DFT results

| Compound | Symmetry | System | Functional | Remark | Result | expt. |
|---|---|---|---|---|---|---|
| ThReN<sub>3</sub> | R-3c | - | r2SCAN+rVV10, from the optical spectrum | - | intraband plasma frequency 4.10 eV | - |
| scheelite lanthanum niobate | - | - | DFT (PBE) | - | mass density 5.67 g/cm^3; energy relative to the most stable decomposition products -89 meV/atom; energy of cohesion 7.11 eV/atom | LaNbO4 (monoclinic, C2/c): density = 5.906 g/cm³ (powder, X-ray density, XRD unit cell) |
| K<sub>3</sub>Cu<sub>4</sub>S<sub>4</sub> | C2/m | - | r2SCAN+rVV10 | - | net spin moment 0.00 μB/atom | - |
| CaMgPd<sub>2</sub> | Fm-3m | - | r2SCAN, from the optical spectrum | - | intraband plasma frequency 6.53 eV | - |
| tetragonal hafnium dihydride | - | - | DFT (PBEsol) | - | enthalpy of formation -0.59 eV/atom | formation enthalpy = -132 kJ/mol |
| RbCoO<sub>2</sub> | I-42d | - | r2SCAN+rVV10 | - | energy advantage of parallel spin alignment over the best alternative arrangement -302 meV per magnetic atom | - |
| Fe<sub>3</sub>GeO<sub>6</sub> | Cc | - | r2SCAN+U | - | mass density 5.14 g/cm^3; energy relative to the most stable decomposition products 48 meV/atom | - |
| dihafnium silicide | I4/mcm | - | rSCAN | - | density of electronic states g(E) within roughly 0.2 eV on either side of the Fermi level 0.352 states/eV per atom | - |
| MgFe<sub>6</sub>P<sub>4</sub> | P-6m2 | - | r2SCAN meta-GGA | - | net spin moment 0.02 μB/atom | - |
| Sm<sub>3</sub>Rh | Pnma | - | DFT (PBE) | - | enthalpy of formation -0.45 eV/atom | - |
| ZrPdGe | P-62m | - | r2SCAN meta-GGA | - | net spin moment 0.00 μB/atom | - |
| B2 MgAg | Pm-3m | +4.5% biaxial strain in the (001) plane | PBE+D3(BJ) | doubtful: the k-mesh, or the interpolation on it, may be too coarse | lowest q = 0 optical phonon frequency ν<sub>opt</sub> (minus sign if imaginary) 193.8 cm-1 | - |